First-principles data

At the r²SCAN+U, at the ground state's structure level, Cs<sub>16</sub>Rb<sub>8</sub>La<sub>8</sub>H<sub>4</sub>OF<sub>42</sub> in P1, triclinic (site: La1) shows an estimated energy separation from the Ce³⁺ 5d state to the conduction band minimum of 1.16 eV.
At the r²SCAN+U, at the ground state's structure level, SrHfSiO<sub>5</sub> in C2/c, monoclinic shows an estimated energy separation from the Ce³⁺ 5d state to the conduction band minimum of 1.13 eV.